farringtonite magnesium orthophosphate | r2SCAN+rVV10 | unit cell volume (26 atoms) 312.8 Å³
Ti₂Ta₂Cr₂C₃ (titanium tantalum chromium carbide) (C2/m) | DFT-r2SCAN | unit cell volume 216.5 Å³ | number of formula units Z 2
Tm₅Te₈ (thulium telluride) (R-3m) | r2SCAN+rVV10 | unit cell volume (hexagonal axes, 39 atoms) 1302 Å³
KLaSe₂ (potassium lanthanum selenide) (P6₃/mmc) | DFT-r2SCAN | unit cell volume (8 atoms) 260.8 Å³
Pb2Ti7SnO20 (P2/c) | r2SCAN+rVV10 | unit cell volume (60 atoms) 653.4 Å³
Rb₃MnO₃ (rubidium manganese oxide) (P2₁/c) | DFT-r2SCAN | unit cell volume 565.3 Å³ | number of formula units Z 4
rock-salt CdTe (Fm-3m) | DFT (LDA) | unit cell volume 213.1 Å³ | number of atoms in the cell 8
AlGa₃Te₃Se (Cm) | PET-OMat-S+D3(BJ) (machine-learned potential) | unit cell volume 456.2 Å³ | number of atoms in the cell 16 | volume per atom 28.51 Å³
tantalum diboride (TaB₂) (R-3m) | DFT-PBEsol | unit cell volume (hexagonal axes) 254.9 Å³ | number of atoms in the cell 27
Y₃Pd₂Al₉ intermetallic (Immm) | DFT-r2SCAN | unit cell volume 521.4 Å³ | number of formula units Z 2
dichromium boride (Cr₂B) (I4/mcm) | DFT-r2SCAN | unit cell volume (12 atoms) 110.8 Å³
tricalcium dinitride (Ca₃N₂) (Pnma) | DFT-r2SCAN | unit cell volume 321.8 Å³ | number of formula units Z 4